Computed values

| compound | space group | method | result |
|---|---|---|---|
| Sc3ZrCu2 | P4/mmm, no. 123 | r²SCAN | unit cell volume (6 atoms) 115.4 Å³ |
| BeSiP2 | Pmn21 | rSCAN | unit cell volume (Z = 2) 133.3 Å³ |
| Ca2ScPt3Ge4 | P-4m2, no. 115 | r²SCAN | unit cell volume (10 atoms) 195.6 Å³ |
| Mg4SnSe2Te3 | R3m | HISS+SOC | unit cell volume (hexagonal axes) 750.4 Å³; number of formula units Z 3 |
| In2AlAs3 | P3m1 | SevenNet-l3i5 (machine-learned potential) | unit cell volume (Z = 1) 165.6 Å³ |
| MgAl2GeO6 | R3, no. 146 | r²SCAN | unit cell volume (hexagonal axes) 270.9 Å³; number of atoms in the cell 30 |
| Au2CdO4 | I41/a, no. 88 | r²SCAN | unit cell volume 358.3 Å³; number of formula units Z 4 |
| nickel(II) telluride (NiTe) | I4/m, no. 87 | r²SCAN | unit cell volume 319.9 Å³; number of atoms in the cell 16; volume per atom 20.00 Å³ |
| CuAu-ordered InGaSb2 | - | GGA-PBEsol | unit cell volume 126.2 Å³; number of atoms in the cell 4 |
| GeSiO4 | Cmmm, no. 65 | GGA-PBEsol | unit cell volume 103.4 Å³; number of atoms in the cell 12 |
| SnSiGe2 | R3m | PET-OMAD-S (machine-learned potential) | unit cell volume (hexagonal axes) 296.6 Å³; number of formula units Z 3; volume per atom 24.72 Å³ |
| Ag2CdSiS3Te | Cm, no. 8 | HSE | unit cell volume 391.6 Å³; number of formula units Z 2 |
| SrNiTeO6 | P312, no. 149 | HSE | unit cell volume 118.2 Å³; number of atoms in the cell 9; volume per atom 13.14 Å³ |
| NaCl-type scandium antimonide | - | r²SCAN | unit cell volume (Z = 4) 203.6 Å³ |
| Ti8C5 | R-3m, no. 166 | r²SCAN | unit cell volume (hexagonal axes, 39 atoms) 483.3 Å³ |
| KNaPb2Br6 | R3, no. 146 | r²SCAN | unit cell volume (hexagonal axes, 30 atoms) 1083 Å³ |